| crystal | symmetry | case | functional | remark | result |
|---|---|---|---|---|---|
| largely disordered Cu3Lu on amorphous ZrO2 with 7 O/nm² between them | - | - | r²SCAN | a learned potential made the glass | Φ_m of the separated electrode 4.164 eV |
| Ti5Si2P | I4/mcm | - | r²SCAN | - | Im ε_inter at ħω = 0.5 eV 77; Im ε_inter at ħω = 0.75 eV 34; Im ε_inter at ħω = 1 eV 29; Im ε_inter at ħω = 1.25 eV 24; Im ε_inter at ħω = 1.5 eV 22; Im ε_inter at ħω = 2 eV 18 |
| RhFe4Ta | #216 | - | r²SCAN | - | computed bandgap 0.0 eV |
| Sn2Cd2SbP3 | #5 | point defect O_P, 2b (0, 0.77, 0.5) | HSE06 | - | transition level (+/-) above E_v 0.54 eV; transition level (+/-) below E_c 0.27 eV |
| PuBe2KCl8 | #148 | - | r²SCAN+rVV10 | - | electron DOS mass m_de 12 mₑ; conduction-band effective DOS at 300 K 1e+21 per cm³; CB1–CB2 separation within the CBM spin channel 0.00 eV; E_CBM(opposite spin) − E_CBM 1.65 eV; hole DOS effective mass 16 mₑ; VB effective density of states at 300 K 1.6e+21 per cm³ |
| GaLaBaO4 | #19 | absolute temperature 600 K | r²SCAN | - | intragrain lattice thermal conductivity along a for a grain size of 100 nm 1.2 W m⁻¹ K⁻¹; intragrain lattice thermal conductivity along b for a grain size of 100 nm 1.2 W m⁻¹ K⁻¹; phonon thermal conductivity in the c direction inside one 100 nm grain 1.2 W m⁻¹ K⁻¹ |
| LiMgAlH6 | P321 | at 600 K | r²SCAN | - | wavenumber below which vibrational modes carry 50% of the heat current 92 cm⁻¹; wavenumber below which vibrational modes carry 90% of the heat current 175 cm⁻¹ |
| PdIrGe2 | #31 | - | r²SCAN | - | reflectance at 450 nm 49 %; reflectance at 550 nm 50 %; reflectance at 633 nm 50 %; reflectance at 650 nm 51 % |
| BeK2O2(102) surface | #14 | - | r²SCAN | - | γ_surf 0.4 J/m² |
| Ga3Pd2La2 | #12 | - | r²SCAN | - | per-atom electron population of the occupied Ga(4s) states 1.1; E_F-referenced center of mass of the occupied Ga 4s partial DOS -6.44 eV; per-atom electron population of the occupied Ga(4p) states 2.0; E_F-referenced center of mass of the occupied Ga 4p partial DOS -2.68 eV |
| Ag2SrGeP | #107 | - | MACE-MPA-0 (machine-learned potential) | - | lowest zone-center optical phonon frequency (negative if imaginary) 50.93 cm⁻¹ |
| SnCoMgLa2 | #123 | - | r²SCAN | - | Im ε_inter at ħω = 3 eV 15; Im ε_inter at ħω = 5 eV 6.6 |